1. MoNiO$_{3}$ (R$\bar{3}$), ε$_{biax}$ = +2% in the (0001) plane: PET-OMat-S (machine-learned potential) (remark: doubtful: it relaxed to a cell whose proportions differ from the given one's by over 8%) minimum optical phonon frequency ω$_{min}$ at the Γ point (imaginary modes negative) 29.53 cm-1
2. NiZr$_{2}$P$_{2}$ (P6$_{3}$/mmc), holes: HSE06 + SOC thermopower at 300 K for a doping level of 1e+18 cm⁻³ -7 uV/K, thermopower at 300 K for a doping level of 1e+20 cm⁻³ -5 uV/K, thermopower at 300 K for a doping level of 1e+21 cm⁻³ 0 uV/K
3. Sn5Te6 (C2/m): r²SCAN+rVV10 mass density 6.38 g/cm^3, energy above the convex hull of competing phases 16 meV per atom, E$_{coh}$ per atom 3.19 eV atom⁻¹, DOS(E$_{F}$) 0.45 per eV per atom
4. Sc3Ru4Sn (R3): r2SCAN computed VBM–CBM gap 0.0 eV